First-principles data

Crystal; Space group; Method; Magnetic moment per formula unit [μB]
NiSi2O5; Pbcn; r²SCAN+U; 0.00